Ti6C3S2 in C2/m
functional: BLYP
unit cell volume (Z = 2): 307.0 Å³
volume per atom: 13.95 Å³

Au4Ga3Sb3 in P3m1
functional: PBEsol
cell volume: 216.8 Å³
number of formula units Z: 1

CuTa$_2$S$_4$ in No. 156
functional: r2SCAN+rVV10
unit-cell volume (7 atoms): 123.1 Å³

NdCuOTe in No. 129
functional: r²SCAN
conventional cell volume (8 atoms): 158.6 Å³